Calculated properties

Formula; Symmetry; Functional; Remark; Highest Γ-point phonon frequency [cm^-1]
intermetallic Ir2RhAl3; Cmmm; HSE06 hybrid DFT; without LO-TO splitting; 373